calcium chromium boride CaCr2B6 (Immm, #71); r2SCAN; formation energy from the elements -0.4 eV per atom
intermetallic SrAu4 (Cmmm, #65); r²SCAN+rVV10; formation energy from the elements -0.4 eV per atom
copper magnesium iodide CuMgI3 (P-3m1, #164); r²SCAN+rVV10; formation energy from the elements -0.8 eV per atom
Na2Li4MnCl8 (I4/mmm); PBE; formation energy from the elements -1.7 eV per atom
BaB2H2 (P-3m1); PBEsol; formation energy from the elements 0.0 eV per atom
barium yttrium fluoride BaY2F8 (C2/m, #12); HSE06; formation energy from the elements -4.3 eV per atom
intermetallic Fe8CoGa (P4/m, #83); r2SCAN; formation energy from the elements -0.1 eV per atom
intermetallic Al3Sn7 (C2/m, #12); r2SCAN; formation energy from the elements 0.1 eV per atom
TaW2CN2 (P-6m2, #187); PET-MAD-S 1.6 (machine-learned potential); formation energy from the elements -0.6 eV per atom
AlPO4 (P63, #173); r2SCAN; formation energy from the elements -2.8 eV per atom [observed: AlPO4 (phase not stated): formation enthalpy = -1733.8 kJ/mol, or -2.9949 eV/atom (single crystal, 298 K)]
Hf3MoN4 (P-6m2); PBEsol; formation energy from the elements -1.4 eV per atom
L12 Fe3Ga; r2SCAN; formation energy from the elements -0.1 eV per atom